| compound | symmetry | functional | unit cell volume (28 atoms) [Å³] |
|---|---|---|---|
| BiRbGeS4 | P21/c | vdW-DF-cx | 748.2 |